| Crystal | Symmetry | Method | Result |
|---|---|---|---|
| Sr3LaAs3 | P213 | r2SCAN+rVV10 | E$_{hull}$ 0.0 meV atom⁻¹; cohesive energy 4.26 eV/atom; ρ 5.06 g/cc |
| Pb3SbCl3 | P21/m | r2SCAN+rVV10 | E$_{hull}$ 58 meV atom⁻¹; cohesive energy 3.19 eV/atom; ρ 6.23 g/cc; formation energy E$_f$ calculated with spin–orbit coupling (SOC) -0.816 eV/atom |
| Mg2FeTaO6 | R3 | r2SCAN+U | E$_{hull}$ 29 meV atom⁻¹; ρ 5.98 g/cc; formation energy E$_f$ calculated with spin–orbit coupling (SOC) -2.788 eV/atom |
| Be1 Lu1 S3 Tl1 | Cmcm, no. 63 | DFT-r2SCAN | E$_{hull}$ 60 meV atom⁻¹; cohesive energy 4.65 eV/atom; ρ 5.84 g/cc; formation energy E$_f$ calculated with spin–orbit coupling (SOC) -1.440 eV/atom |